First-principles data

| compound | symmetry | experiment | theory | heat of formation [eV atom⁻¹] |
|---|---|---|---|---|
| Cd3SnSe3Te | Amm2 | - | PBEsol | -0.4 |
| Bi2Hg3S2Cl8 | No. 12 | - | r2SCAN+rVV10 | -0.9 |
| LuInGa2N4 | I-4 | - | PET-MAD-S 1.6 (machine-learned potential) | -0.8 |
| Mo3Sb7 | No. 229 | - | HSE06, corrected for spin-orbit coupling | 0.0 |
| YAc(BO3)2 | No. 15 | - | r²SCAN | -3.3 |
| Sc2Mn2Ga2C | No. 12 | - | r²SCAN | -0.5 |
| CrB-type YSi | Cmcm | formation enthalpy -135 kJ/mol (298 K) | r2SCAN+D3 | -0.9 |
| Te2As2S | No. 166 | - | rev-vdW-DF2 | -0.1 |